DFT results

When CsPbPO4 (Pnma) is calculated with r2SCAN, the rms displacement at 298 K (P, a) is 0.113 Å, the rms displacement at 298 K (P, b) is 0.100 Å, the rms displacement at 298 K (P, c) is 0.134 Å, the rms displacement at 298 K (O, a) is 0.144 Å, the rms displacement at 298 K (O, b) is 0.144 Å and the rms displacement at 298 K (O, c) is 0.166 Å. We ran r2SCAN on Bi2W2O9 (Pbcn) and found that its rms displacement at 298 K (O, a) is 0.091 Å, its rms displacement at 298 K (O, b) is 0.091 Å and its rms displacement at 298 K (O, c) is 0.093 Å. When Cs₂LiAl₃F₁₂ (R3̄m) is calculated with r2SCAN, the rms displacement at 298 K (Cs, c) is 0.128 Å, the rms displacement at 298 K (Cs, perpendicular to c) is 0.154 Å, the rms displacement at 298 K (Li, c) is 0.127 Å, the rms displacement at 298 K (Li, perpendicular to c) is 0.130 Å, the rms displacement at 298 K (Al, c) is 0.088 Å and the rms displacement at 298 K (Al, perpendicular to c) is 0.074 Å. We ran r2SCAN on BaCu2F7 (C2/c) and found that its rms displacement at 298 K (Ba, a) is 0.095 Å, its rms displacement at 298 K (Ba, b) is 0.097 Å, its rms displacement at 298 K (Ba, c) is 0.102 Å, its rms displacement at 298 K (Cu, a) is 0.078 Å, its rms displacement at 298 K (Cu, b) is 0.084 Å and its rms displacement at 298 K (Cu, c) is 0.088 Å. When ZrCoP (Pnma) is calculated with r2SCAN, the rms displacement at 298 K (P, a) is 0.059 Å, the rms displacement at 298 K (P, b) is 0.056 Å and the rms displacement at 298 K (P, c) is 0.068 Å. We ran r2SCAN on double perovskite Ca₂LuNbO₆ and found that its rms displacement at 298 K (Nb, a) is 0.058 Å, its rms displacement at 298 K (Nb, b) is 0.057 Å, its rms displacement at 298 K (Nb, c) is 0.057 Å, its rms displacement at 298 K (O, a) is 0.084 Å, its rms displacement at 298 K (O, b) is 0.084 Å and its rms displacement at 298 K (O, c) is 0.087 Å. When SrCaN2 (C2/m) is calculated with r2SCAN, the rms displacement at 298 K (N, a) is 0.109 Å, the rms displacement at 298 K (N, b) is 0.105 Å and the rms displacement at 298 K (N, c) is 0.101 Å. We ran r2SCAN on CaSiTeO₆ (P312) and found that its rms displacement at 298 K (Ca, c) is 0.071 Å, its rms displacement at 298 K (Ca, perpendicular to c) is 0.083 Å, its rms displacement at 298 K (Si, c) is 0.073 Å, its rms displacement at 298 K (Si, perpendicular to c) is 0.057 Å, its rms displacement at 298 K (Te, c) is 0.066 Å and its rms displacement at 298 K (Te, perpendicular to c) is 0.050 Å.